We ran GGA-PBEsol on SrTiNi₂Bi₂ [#160] and found that its conventional cell volume (hexagonal axes) is 395.6 Å³ and its number of atoms in the cell is 18.
We ran PET-OMAD-S (machine-learned potential) on Zr₄C₃N [#166] and found that its conventional cell volume (hexagonal axes) is 299.8 Å³ and its number of atoms in the cell is 24.
When BaAgScTe₃ [#62] is calculated with r²SCAN+rVV10, the conventional cell volume is 738.0 Å³ and the number of atoms in the cell is 24.
We ran r²SCAN on ZnB₄O₇ [#63] and found that its conventional cell volume (Z = 4) is 361.9 Å³.
When B2 MgPd is calculated with LDA, the conventional cell volume (Z = 1) is 30.00 Å³.
We ran GGA-PBEsol on Ga₄Se₃STe₂ [#8] and found that its conventional cell volume is 547.3 Å³ and its number of formula units Z is 2.
We ran r²SCAN on rhombohedral CsGeI₃ and found that its conventional cell volume (hexagonal axes, 15 atoms) is 661.3 Å³.
We ran r²SCAN+D4 on CH₃NCl₅ [#147] and found that its conventional cell volume (Z = 2) is 382.2 Å³.